Crystal & Symmetry & Theory & Remark & Result & observed \\
\hline
TaW intermetallic & Cmmm & r²SCAN & - & energy above the hull (EAH) 46 meV per atom; E_coh per atom 8.02 eV/atom; electronic density of states at the Fermi level N(E_F) 0.76 per eV per atom; unenhanced Sommerfeld coefficient γ 3.58 mJ/(mol K²); ρ_calc 18.05 g/cc; formation energy E_f calculated with spin–orbit coupling (SOC) -0.059 eV/atom & - \\
yttrium rhodium gold carbide Y₂RhAuC & P4/mmm & r²SCAN & - & energy above the hull (EAH) 14 meV per atom; E_coh per atom 5.68 eV/atom; electronic density of states at the Fermi level N(E_F) 0.27 per eV per atom; unenhanced Sommerfeld coefficient γ 3.20 mJ/(mol K²); ρ_calc 8.50 g/cc; formation energy E_f calculated with spin–orbit coupling (SOC) -0.742 eV/atom & - \\
Mg₅InSn₃ intermetallic & P6₃/mcm & r²SCAN & - & energy above the hull (EAH) 132 meV per atom; E_coh per atom 2.39 eV/atom; electronic density of states at the Fermi level N(E_F) 0.36 per eV per atom; unenhanced Sommerfeld coefficient γ 7.65 mJ/(mol K²); ρ_calc 4.70 g/cc; formation energy E_f calculated with spin–orbit coupling (SOC) -0.086 eV/atom & - \\
magnesium gallium nitride Mg₄Ga₂N & I4₁/amd & r²SCAN & - & energy above the hull (EAH) 0.0 meV per atom; E_coh per atom 2.91 eV/atom; electronic density of states at the Fermi level N(E_F) 0.11 per eV per atom; unenhanced Sommerfeld coefficient γ 1.82 mJ/(mol K²); ρ_calc 3.69 g/cc & - \\
CoPd intermetallic & P4/mmm & r²SCAN & - & energy above the hull (EAH) 78 meV per atom; E_coh per atom 4.35 eV/atom; electronic density of states at the Fermi level N(E_F) 0.71 per eV per atom; unenhanced Sommerfeld coefficient γ 3.36 mJ/(mol K²); ρ_calc 10.46 g/cc & - \\
Ba₆Ag₃Zn intermetallic & P2₁/m & r²SCAN & - & energy above the hull (EAH) 54 meV per atom; E_coh per atom 2.38 eV/atom; electronic density of states at the Fermi level N(E_F) 0.83 per eV per atom; unenhanced Sommerfeld coefficient γ 19.5 mJ/(mol K²); ρ_calc 4.65 g/cc & - \\
Zr₂S₂IBr & Pmm2 & r2SCAN+rVV10 & - & energy above the hull (EAH) 2 meV per atom; E_coh per atom 5.16 eV/atom; electronic density of states at the Fermi level N(E_F) 0.36 per eV per atom; unenhanced Sommerfeld coefficient γ 5.04 mJ/(mol K²); ρ_calc 4.82 g/cc; formation energy E_f calculated with spin–orbit coupling (SOC) -1.649 eV/atom & - \\
BaAl₂ intermetallic & P4/nmm & r²SCAN & - & energy above the hull (EAH) 5 meV per atom; E_coh per atom 3.36 eV/atom; electronic density of states at the Fermi level N(E_F) 0.25 per eV per atom; unenhanced Sommerfeld coefficient γ 1.74 mJ/(mol K²); ρ_calc 3.61 g/cc & - \\
La₅Au₄In intermetallic & P4/mmm & r²SCAN & - & energy above the hull (EAH) 56 meV per atom; E_coh per atom 4.37 eV/atom; electronic density of states at the Fermi level N(E_F) 0.72 per eV per atom; unenhanced Sommerfeld coefficient γ 16.9 mJ/(mol K²); ρ_calc 9.60 g/cc; formation energy E_f calculated with spin–orbit coupling (SOC) -0.810 eV/atom & - \\
LaYPd₅Ga₂ intermetallic & P4/mmm & r²SCAN & - & energy above the hull (EAH) 73 meV per atom; E_coh per atom 4.62 eV/atom; electronic density of states at the Fermi level N(E_F) 0.53 per eV per atom; unenhanced Sommerfeld coefficient γ 11.25 mJ/(mol K²); ρ_calc 8.97 g/cc & - \\
Y3Ru2Ga3 & Cmcm & r²SCAN & - & energy above the hull (EAH) 0.0 meV per atom; E_coh per atom 4.83 eV/atom; electronic density of states at the Fermi level N(E_F) 0.54 per eV per atom; unenhanced Sommerfeld coefficient γ 10.24 mJ/(mol K²); ρ_calc 6.95 g/cc & - \\
palladium selenide Pd₈Se & I4/mmm & r²SCAN & - & energy above the hull (EAH) 75 meV per atom; E_coh per atom 3.95 eV/atom; electronic density of states at the Fermi level N(E_F) 1.32 per eV per atom; unenhanced Sommerfeld coefficient γ 27.99 mJ/(mol K²); ρ_calc 11.32 g/cc & - \\
MgZr₅Rh₆ intermetallic & Immm & r²SCAN & - & energy above the hull (EAH) 54 meV per atom; E_coh per atom 6.04 eV/atom; electronic density of states at the Fermi level N(E_F) 0.69 per eV per atom; unenhanced Sommerfeld coefficient γ 19.6 mJ/(mol K²); ρ_calc 8.79 g/cc & - \\
sodium manganese iodide NaMnI₄ & C2/m & r2SCAN+U+rVV10 & - & energy above the hull (EAH) 108 meV per atom; electronic density of states at the Fermi level N(E_F) 0.41 per eV per atom; unenhanced Sommerfeld coefficient γ 5.82 mJ/(mol K²); ρ_calc 4.66 g/cc; formation energy E_f calculated with spin–orbit coupling (SOC) -0.806 eV/atom & - \\
erbium platinum silicide ErPtSi & Pnma & r²SCAN & 4f levels left out & energy above the hull (EAH) 8 meV per atom; electronic density of states at the Fermi level N(E_F) 0.39 per eV per atom; unenhanced Sommerfeld coefficient γ 2.76 mJ/(mol K²); ρ_calc 11.92 g/cc; formation energy E_f calculated with spin–orbit coupling (SOC) -1.293 eV/atom & - \\
Zr₆Co₅Rh intermetallic & Cmmm & r²SCAN & - & energy above the hull (EAH) 9 meV per atom; E_coh per atom 5.67 eV/atom; electronic density of states at the Fermi level N(E_F) 0.58 per eV per atom; unenhanced Sommerfeld coefficient γ 16.4 mJ/(mol K²); ρ_calc 7.80 g/cc & - \\
NiRh2Zn & P4/mmm & r²SCAN & - & energy above the hull (EAH) 50 meV per atom; E_coh per atom 4.42 eV/atom; electronic density of states at the Fermi level N(E_F) 0.65 per eV per atom; unenhanced Sommerfeld coefficient γ 6.12 mJ/(mol K²); ρ_calc 10.69 g/cc & - \\
Sc2Cu3Ga & Fmmm & r²SCAN & - & energy above the hull (EAH) 55 meV per atom; E_coh per atom 4.11 eV/atom; electronic density of states at the Fermi level N(E_F) 0.60 per eV per atom; unenhanced Sommerfeld coefficient γ 8.52 mJ/(mol K²); ρ_calc 6.12 g/cc & - \\
ordered YAs₀.₂₅P₀.₇₅ & Cmmm & r²SCAN & - & energy above the hull (EAH) 4 meV per atom; E_coh per atom 5.54 eV/atom; electronic density of states at the Fermi level N(E_F) 0.07 per eV per atom; unenhanced Sommerfeld coefficient γ 0.34 mJ/(mol K²); ρ_calc 4.65 g/cc & - \\
lanthanum tin arsenide La₅Sn₃As & P6₃/mcm & r²SCAN & - & energy above the hull (EAH) 28 meV per atom; E_coh per atom 4.69 eV/atom; electronic density of states at the Fermi level N(E_F) 0.13 per eV per atom; unenhanced Sommerfeld coefficient γ 2.70 mJ/(mol K²); ρ_calc 6.33 g/cc; formation energy E_f calculated with spin–orbit coupling (SOC) -1.108 eV/atom & - \\
ScRhAl intermetallic & P6̄2m & r²SCAN & - & energy above the hull (EAH) 70 meV per atom; E_coh per atom 5.29 eV/atom; electronic density of states at the Fermi level N(E_F) 0.60 per eV per atom; unenhanced Sommerfeld coefficient γ 4.26 mJ/(mol K²); ρ_calc 5.71 g/cc & - \\
lanthanum palladium telluride La₂Pd₂Te & P4/mbm & r2SCAN+rVV10 & - & energy above the hull (EAH) 99 meV per atom; E_coh per atom 5.12 eV/atom; electronic density of states at the Fermi level N(E_F) 0.31 per eV per atom; unenhanced Sommerfeld coefficient γ 3.65 mJ/(mol K²); ρ_calc 8.34 g/cc; formation energy E_f calculated with spin–orbit coupling (SOC) -1.140 eV/atom & - \\
Cu₅Si₂S₇ & Cc & r²SCAN & - & energy above the hull (EAH) 8 meV per atom; E_coh per atom 4.08 eV/atom; electronic density of states at the Fermi level N(E_F) 0.53 per eV per atom; unenhanced Sommerfeld coefficient γ 17.6 mJ/(mol K²); ρ_calc 4.07 g/cc & Cu5Si2S7 (monoclinic): density = 4.1 g/cm³ \\
RhAu₈ intermetallic & I4/mmm & r²SCAN & - & energy above the hull (EAH) 55 meV per atom; E_coh per atom 3.59 eV/atom; electronic density of states at the Fermi level N(E_F) 0.50 per eV per atom; unenhanced Sommerfeld coefficient γ 10.71 mJ/(mol K²); ρ_calc 18.12 g/cc; formation energy E_f calculated with spin–orbit coupling (SOC) 0.047 eV/atom & - \\
Pt₂AuGa intermetallic & P4/mmm & r²SCAN & - & energy above the hull (EAH) 84 meV per atom; E_coh per atom 4.75 eV/atom; electronic density of states at the Fermi level N(E_F) 0.11 per eV per atom; unenhanced Sommerfeld coefficient γ 1.04 mJ/(mol K²); ρ_calc 17.58 g/cc; formation energy E_f calculated with spin–orbit coupling (SOC) -0.331 eV/atom & - \\
Mg9Ag11Al4 & Cmmm & r²SCAN & - & energy above the hull (EAH) 52 meV per atom; E_coh per atom 2.68 eV/atom; electronic density of states at the Fermi level N(E_F) 0.26 per eV per atom; unenhanced Sommerfeld coefficient γ 14.6 mJ/(mol K²); ρ_calc 5.87 g/cc & - \\
Ag₁₃Zn₃ intermetallic & Amm2 & r²SCAN & - & energy above the hull (EAH) 14 meV per atom; E_coh per atom 2.61 eV/atom; electronic density of states at the Fermi level N(E_F) 0.26 per eV per atom; unenhanced Sommerfeld coefficient γ 9.8 mJ/(mol K²); ρ_calc 9.94 g/cc & - \\
Sc3Pd2PtGa3 & P-62m & r²SCAN & - & energy above the hull (EAH) 27 meV per atom; E_coh per atom 4.79 eV/atom; electronic density of states at the Fermi level N(E_F) 0.77 per eV per atom; unenhanced Sommerfeld coefficient γ 16.38 mJ/(mol K²); ρ_calc 8.05 g/cc; formation energy E_f calculated with spin–orbit coupling (SOC) -0.954 eV/atom & - \\
Hf3CoPd2Al3 & P-62m & r²SCAN & - & energy above the hull (EAH) 31 meV per atom; E_coh per atom 5.42 eV/atom; electronic density of states at the Fermi level N(E_F) 0.65 per eV per atom; unenhanced Sommerfeld coefficient γ 13.68 mJ/(mol K²); ρ_calc 9.86 g/cc; formation energy E_f calculated with spin–orbit coupling (SOC) -0.663 eV/atom & - \\
La₈RuRh₂ intermetallic & C2/m & r²SCAN & - & energy above the hull (EAH) 70 meV per atom; E_coh per atom 4.80 eV/atom; electronic density of states at the Fermi level N(E_F) 0.96 per eV per atom; unenhanced Sommerfeld coefficient γ 24.9 mJ/(mol K²); ρ_calc 6.41 g/cc & - \\
americium vanadium oxide Am₂VO₄ & I4/mmm & r2SCAN+U & - & energy above the hull (EAH) 18 meV per atom; electronic density of states at the Fermi level N(E_F) 0.17 per eV per atom; unenhanced Sommerfeld coefficient γ 2.73 mJ/(mol K²); ρ_calc 10.86 g/cc; formation energy E_f calculated with spin–orbit coupling (SOC) -2.968 eV/atom & - \\
Y₈GeSb₄Se₃ & R3̄m & r2SCAN+rVV10 & - & energy above the hull (EAH) 23 meV per atom; E_coh per atom 5.27 eV/atom; electronic density of states at the Fermi level N(E_F) 0.24 per eV per atom; unenhanced Sommerfeld coefficient γ 8.8 mJ/(mol K²); ρ_calc 5.83 g/cc; formation energy E_f calculated with spin–orbit coupling (SOC) -1.639 eV/atom & - \\